First-principles data

trigonal Zn₃Hg₂MgSe₆ (space group P3m1) was studied in r2SCAN+D3(BJ)-ATM, where its mean electron effective mass equals 0.09 electron masses.
Within r2SCAN+rVV10, trigonal ScCdRbCl₆ (space group P-31c) is found to have a mean electron effective mass of 4.00 electron masses.
cubic BiK₃Se₃ (space group P2₁3) was studied in r2SCAN+rVV10, where its mean electron effective mass equals 2.30 electron masses.
Ba4La2Cu6O13 (space group Fmmm) was studied in r2SCAN meta-GGA, where its mean electron effective mass equals 0.91 electron masses.
Fr2KMo3F12 (space group R-3m) was studied in r2SCAN+U, where its mean electron effective mass equals 1.30 electron masses.
CoBi₁₂O₂₀ sillenite was studied in r2SCAN+U, where its mean electron effective mass equals 3.70 electron masses.
trigonal K₂GeH₆ (space group P-3m1) was studied in r2SCAN meta-GGA, where its mean electron effective mass equals 0.41 electron masses.
orthorhombic Ag₂Sr₂AsPO₈ (space group Amm2) was studied in SOGGA11, where its mean electron effective mass equals 0.48 electron masses.
monoclinic LaCN₂Cl (space group P2₁/m) (ε_biax = -1.2% in the (001) plane) was studied in DFT (PBEsol), where its mean electron effective mass equals 1.55 electron masses.
trigonal Be₂AgTl₃F₈ (space group P-3m1) was studied in r2SCAN meta-GGA, where its mean electron effective mass equals 0.62 electron masses.
Na2AgAlP2 (space group Ibam) was studied in r2SCAN meta-GGA, where its mean electron effective mass equals 0.20 electron masses.
Within r2SCAN+rVV10, P2Se7 (space group P-1) is found to have a mean electron effective mass of 2.10 electron masses.
Within r2SCAN meta-GGA, monoclinic PdMg₂F₈ (space group C2/m) is found to have a mean electron effective mass of 5.90 electron masses.
monoclinic Ti₅Sr₃O₁₂ (space group C2/c) was studied in r2SCAN+U, where its mean electron effective mass equals 4.80 electron masses.
Within r2SCAN+rVV10, triclinic C₁₃H₁₃Cl₂CuN₃OS (space group P-1) is found to have a mean electron effective mass of 50.00 electron masses.
Na2BeGeP2 (space group P3m1) was studied in AK13 (remark: doubtful), where its mean electron effective mass equals 0.58 electron masses.
Within r2SCAN meta-GGA, tetragonal InAgCaF₆ (space group P4₂nm) is found to have a mean electron effective mass of 0.56 electron masses.
monoclinic AlNaGe₂O₆ (space group C2/c) was studied in r2SCAN meta-GGA, where its mean electron effective mass equals 0.43 electron masses.
orthorhombic HgSr₂As₂ (space group Cmc2₁) was studied in r2SCAN+rVV10, where its mean electron effective mass equals 0.12 electron masses.
Within r2SCAN meta-GGA, orthorhombic HoPrS₃ (space group Cmcm) is found to have a mean electron effective mass of 0.55 electron masses.
tetragonal GaBF₄ (space group I-42m) was studied in r2SCAN meta-GGA, where its mean electron effective mass equals 0.92 electron masses.
Within r2SCAN+rVV10, orthorhombic CrSeI (space group Cmcm) is found to have a mean electron effective mass of 0.72 electron masses.
Within r2SCAN+rVV10, monoclinic In₂Ag₂TeS₃ (space group C2) is found to have a mean electron effective mass of 0.12 electron masses.
Ba2AlTaO6 (space group Fm-3m) was studied in r2SCAN+D3(BJ)-ATM, where its mean electron effective mass equals 0.92 electron masses.
Within r2SCAN meta-GGA, LuZn3N3 (space group P63/mmc) is found to have a mean electron effective mass of 0.15 electron masses.
Within DFT (PBEsol), monoclinic In₂Zn₄AsPN₈ (space group Pm) is found to have a mean electron effective mass of 0.19 electron masses.
ZnGeF4 (space group C2/c) was studied in r2SCAN+rVV10, where its mean electron effective mass equals 0.65 electron masses.
tetragonal ordered Hg₀.₂₅Zn₀.₇₅Se (space group I-42m) was studied in HSE06 hybrid DFT, where its mean electron effective mass equals 0.11 electron masses.
rhombohedral RhInNa₂Cl₆ (space group R3) was studied in DFT (PBEsol), where its mean electron effective mass equals 0.77 electron masses.
Within r2SCAN+rVV10, monoclinic In₂Mg₂TlCl₇ (space group C2/m) is found to have a mean electron effective mass of 0.58 electron masses.
SrEu2V2O8 (space group R-3m) was studied in r2SCAN meta-GGA, where its mean electron effective mass equals 2.40 electron masses.
trigonal Ca₃Te₂S (space group P-3m1) was studied in r2SCAN+rVV10, where its mean electron effective mass equals 0.39 electron masses.